SCAN run on ScCuCo2S4 (P4/mmm) (remark: another spin order may be lower) finished: net moment per formula unit = 3.23 μB
r2SCAN run on pyrochlore Gd2Mo2O7 (remark: the magnetic order is undecided) finished: total spin moment per formula unit = 18.00 μB
optB86b-vdW run on AgS (C2/m, #12) finished: M_tot per f.u. = 0.00 Bohr magnetons
r2SCAN run on VTc6C (R-3) finished: total spin moment per formula unit = 0.00 μB
r2SCAN run on Ba4Ta2O9 (P-3m1, #164) finished: net magnetic moment = 0.00 μB per formula unit
r2SCAN run on Na4Li7Cu3SiTe9 (C2221) finished: net magnetic moment = 0.00 μB/formula unit
r2SCAN run on TlBa2PaO6 (R-3, #148) finished: magnetic moment = 0.00 μB per formula unit
PBE+U run on SrTlMnO4 (P212121, #19) (remark: another spin order may be lower) finished: magnetic moment = 2.00 μB per formula unit